Calculated properties

r2SCAN predicts that the germanium(001)–pentavanadium trisilicide interface has an interfacial energy of 1.53 J/m2.